First-principles data

- K3Sm3NpS8 (potassium samarium neptunium sulfide) (space group R-3m, No. 166): r2SCAN+rVV10 total magnetization excluding 4f moments 0.00 μB per formula unit
- Ho2Co3Si5 (holmium cobalt silicide) (space group C2/c, No. 15): DFT (r2SCAN) total magnetization excluding 4f moments 0.69 μB per formula unit, magnetization μ₀M without 4f moments 0.055 T, P(E_F) in % without 4f magnetic moments -3
- Ba2Nd2Fe4O11 (barium neodymium iron oxide) (space group Cmmm, No. 65): r2SCAN+U total magnetization excluding 4f moments 0.00 μB per formula unit
- NdVGe3 (neodymium vanadium germanide) (space group P63/mmc, No. 194): DFT (r2SCAN) total magnetization excluding 4f moments 0.00 μB per formula unit
- Nd5Co21B4 (neodymium cobalt boride) (space group P6/mmm, No. 191): DFT (r2SCAN) total magnetization excluding 4f moments 25.50 μB per formula unit, magnetization μ₀M without 4f moments 0.76 T, P(E_F) in % without 4f magnetic moments -59
- ErCmS3 (space group Cmcm, No. 63): DFT (r2SCAN) total magnetization excluding 4f moments 0.00 μB per formula unit